Computed values

1. Al2GaInP4 (I-42m): r²SCAN+rVV10 ΔH_f -0.6 eV/atom
2. Li5NaS3 (Imm2): r2SCAN (remark: doubtful: it includes the strain energy of another functional's geometry) ΔH_f -1.4 eV/atom
3. Cs2SiAs2 (Ibam): HSEsol ΔH_f -0.6 eV/atom
4. B1 AgCl: r2SCAN (remark: doubtful: it includes the strain energy of another functional's geometry) ΔH_f -0.6 eV/atom; vs experiment: formation enthalpy -127 kJ/mol (cubic, 293 K)
5. LiHSe (P61): PBE ΔH_f -0.6 eV/atom
6. Pd2Hg (Cmmm): r²SCAN+rVV10 ΔH_f -0.2 eV/atom
7. Ga3Au3Sb2 (Pmm2): PBE ΔH_f -0.1 eV/atom
8. ReSSe (P-3m1): LDA ΔH_f -0.3 eV/atom
9. Y2MgCd (Fm-3m), no spin: r2SCAN ΔH_f -0.2 eV/atom
10. BeMoSe2S (P3m1): HSE06+D3 ΔH_f -0.8 eV/atom
11. ZrTa2Si (P4/mmm), no spin: PBE ΔH_f -0.5 eV/atom
12. CaAs2O6 (Fddd), no spin: r²SCAN+rVV10 ΔH_f -1.9 eV/atom
13. Sn8CuAu (C222): r2SCAN (remark: doubtful: it includes the strain energy of another functional's geometry) ΔH_f 0.1 eV/atom
14. KSi2As2 (C2/m): r2SCAN ΔH_f -0.4 eV/atom
15. AlScN2 (Pna21): MACE-MPA-0+D3(BJ) (machine-learned potential) ΔH_f -1.6 eV/atom
16. Rh7Ac3Li2 (R3m): r2SCAN ΔH_f -0.5 eV/atom
17. Na3HfF7 (Fmm2): HSE06 ΔH_f -3.4 eV/atom
18. rock-salt ZrC (Fm-3m): r2SCAN ΔH_f -1.0 eV/atom; vs experiment: formation enthalpy -197 kJ/mol (cubic)
19. Tm5Si3C (P63/mcm): r2SCAN ΔH_f -0.8 eV/atom
20. NaLuTe2 (R-3m): r²SCAN+rVV10 ΔH_f -1.5 eV/atom
21. CaLiF3 (Pnma): PBE ΔH_f -3.5 eV/atom
22. MoSCl (F-43m): HSE06+D3 ΔH_f -1.0 eV/atom
23. ZrAsS (P4/nmm): r2SCAN ΔH_f -1.3 eV/atom
24. LuO(OH) (P21/m): r²SCAN+rVV10 ΔH_f -2.9 eV/atom